Calculated properties

monoclinic Ag5BiSe6 in C2/m, no. 12 by r2SCAN meta-GGA => energy above the ground-state hull 45 meV atom⁻¹, cohesive energy per atom 2.79 eV atom⁻¹, N(EF) 0.43 per eV per atom, band-structure Sommerfeld coefficient γ_band 12.2 mJ/(mol K²), ρ 7.44 g/cm³, formation energy E_f calculated with spin–orbit coupling (SOC) -0.116 eV atom⁻¹